[self-consistent phonons (a learned potential corrected by r2SCAN, on DFT's structure as the potential relaxed it when warm)] Sc2Si4Tc3 [P21/c], temperature: 300: lowest static frequency in the superlattice at 300 K by SCPH in a potential corrected to r2SCAN = 54 cm⁻¹, static frequency of the softest mode that doubles the cell at 300 K by SCPH in a potential corrected to r2SCAN = 56 cm⁻¹, static frequency of the lowest optical mode at Γ at 300 K by SCPH in a potential corrected to r2SCAN = 54 cm⁻¹, anharmonicity σ, with zero-point motion, at 300 K by SCPH in a potential corrected to r2SCAN = 0.17, volume at 300 K by SCPH in a potential corrected to r2SCAN = 15.04 Å³ per atom, vibrational free energy at 300 K by SCPH in a potential corrected to r2SCAN = 14.9 meV per atom
[r2SCAN+SOC] ordered CsI0.2Br0.8 [Immm]: valence spin splitting = 0.00 meV, valence spin splitting coefficient α = 0.00 eV Å, conduction spin splitting = 0.00 meV, conduction spin splitting coefficient α = 0.00 eV Å
[r2SCAN meta-GGA] CdF6Mo [R-3], at the lattice parameters of ZnMoF6: mean distance to the nearest neighbour = 1.982 Å, mean distance from the Cd site to its 6 nearest neighbours = 2.203 Å
[r2SCAN+U] AgCoF6In [P-31c]: rms displacement along one axis at 0 K (Ag) = 0.047 Å, rms displacement along one axis at 0 K (Co) = 0.047 Å, rms displacement along one axis at 0 K (In) = 0.041 Å, rms displacement along one axis at 0 K (F) = 0.069 Å